[DFT-r2SCAN] Ba2GaIrO6 [Fm-3m]: net magnetization = 0.20 Bohr magnetons per atom
[DFT-r2SCAN] MnIrZn2 [#225]: net magnetization = 0.00 Bohr magnetons per atom
[DFT-HSE06] ordered MnBr0.5I2.5 [#38]: net magnetization = 1.00 Bohr magnetons per atom
[DFT-r2SCAN] MgIn2SiP4 [#121]: net magnetization = 0.00 Bohr magnetons per atom
[DFT-r2SCAN] CuGaSnS4 [I-4]: net magnetization = 0.00 Bohr magnetons per atom
[DFT-HSE06] Sc3MoO6 [#148]: net magnetization = 0.00 Bohr magnetons per atom
[DFT-r2SCAN] FeCo4Zn2 [#65]: net magnetization = 1.43 Bohr magnetons per atom
[DFT-HSE06] Li2Ti4O9 [#165]: net magnetization = 0.00 Bohr magnetons per atom
[DFT-r2SCAN] U3N5 [#166]: net magnetization = 0.38 Bohr magnetons per atom
[r2SCAN+rVV10] (NO)(B2F7) [#1]: net magnetization = 0.00 Bohr magnetons per atom
[DFT-r2SCAN] Zr4Mn [I4/m]: net magnetization = 0.00 Bohr magnetons per atom
[r2SCAN+U] Rb2LiVCl6 [#12]: net magnetization = 0.20 Bohr magnetons per atom